First-principles data

## Cu2ZnSiSe2Te2 (space group C2)
PET-OMAD-S+D3(BJ) (machine-learned potential) results
volume of the conventional unit cell: 359.6 Å³
number of atoms in the cell: 16

## SrCaTi2O6 (space group Imm2)
HSE03+SOC results
volume of the conventional unit cell: 230.2 Å³
number of formula units Z: 2

## La3Co2In3 (space group C2/m)
r2SCAN results
volume of the conventional unit cell: 389.9 Å³
number of atoms in the cell: 16

## Nb3Rh2As2 (space group P2_1/m)
r²SCAN+rVV10 results
volume of the conventional unit cell (14 atoms): 220.8 Å³